Simulation summary

r²SCAN+rVV10 with HSE06 band edges gives Sn vacancy in Ag2HgSnTe3S [Cm] (in the growth that favours it most) a formation energy (charge +2, Fermi level at VBM) of 1.25 eV, a formation energy (charge +1, Fermi level at VBM) of 1.57 eV, a formation energy (charge 0, Fermi level at VBM) of 1.89 eV, a formation energy (charge -1, Fermi level at VBM) of 2.55 eV, a formation energy (charge -2, Fermi level at VBM) of 2.85 eV and a formation energy (charge -3, Fermi level at VBM) of 4.09 eV.

r²SCAN with HSE06 band edges gives the Ta–InGaAs<sub>2</sub>(110) interface (remark: this method failed a lab check: a barrier's change between two contacts on one III–V crystal; this method failed a lab check: a barrier's change between two nitrides or other such compounds on Si or Ge) an electron barrier height of 0.0992 eV and a hole barrier height of 0.420 eV.

r²SCAN gives Al<sub>3</sub>B<sub>28</sub> [#1] an Al 3p contribution to N(E<sub>F</sub>) in states per eV per Al atom of 0.052 and a B 2p contribution to N(E<sub>F</sub>) in states per eV per B atom of 0.018.

HSE06 with spin–orbit coupling gives Ag2SnSe3 [Imm2] a hole effective mass along the heaviest direction of 33 m_0, a hole density-of-states effective mass of 1.2 m_0 and a valence band effective density of states N<sub>v</sub> at room temperature of 3.4e+19 cm^-3.